Calculated properties

Crystal & Symmetry & Case & Functional & Remark & Result \\
\hline
tongbaite (chrome carbide) & - & at 300 K & DFT (r2SCAN) & metallic, and in good metals electrons carry most of the heat; the lattice part leaves out scattering by electrons, so may be too high & phonon thermal conductivity in the a direction inside one 100 nm grain 8.1 W/mK; b-axis lattice thermal conductivity of a single 100 nm grain 18 W/mK; lattice contribution to the thermal conductivity along c within one grain of size 100 nm 6.9 W/mK \\
Mo$_{6}$AlSi & No. 200 & - & DFT (r2SCAN) & - & reflectance (λ = 450 nm) 56 %; reflectance (λ = 550 nm) 59 %; reflectance (λ = 633 nm) 59 %; reflectance (λ = 650 nm) 60 % \\
Ba$_{3}$Y$_{2}$P$_{4}$ & No. 148 & - & DFT (r2SCAN) & the magnetic order is undecided & maximum local moment m$_{max}$ 0.03 μB; net magnetization 0.01 T; magnitude of the spin polarisation P at the Fermi energy 29 % \\
FeSb2F12 & P-1 & - & r²SCAN+U+rVV10 & - & AFM–PM transition temperature T$_{N}$ 2.0 K; magnetic transition temperature from mean-field theory (MFT) 4.8 K; Curie-Weiss temperature θ$_{CW}$ -5.7 K; spin wave (SW) bandwidth W$_{SW}$ 0.68 meV; maximum magnon velocity v$_{max}$ 0.50 km s⁻¹; velocity of the slowest spin waves 0.03 km s⁻¹ \\
Mg$_{2}$CrN$_{3}$ & No. 36 & - & DFT (r2SCAN) & - & Pugh's ductility index (B/G) 2.49; longitudinal speed of sound 6.79 km s⁻¹; shear-wave speed c$_{s}$ 3.47 km s⁻¹; mean acoustic wave velocity 3.89 km s⁻¹; T$_{D}$ 511 K; minimum lattice thermal conductivity 1.5 W/mK \\
ordered In$_{1.5}$Ga$_{0.5}$O$_{3}$ & No. 146 & - & DFT (r2SCAN) & without LO-TO splitting & highest phonon wavenumber at q = 0 (without LO–TO splitting) 632 cm^-1 \\
Sc$_{3}$S$_{2}$ & No. 166 & - & hybrid DFT (HSE06) & - & calculated energy gap 0.0 eV \\
Ca$_{2}$RuAl$_{3}$ & No. 166 & - & DFT (r2SCAN) & - & spectral extent of optical hyperbolicity 0.00 eV; absorptive part ε$_{2}$ of the interband dielectric function averaged from 800 to 2500 nm 30 \\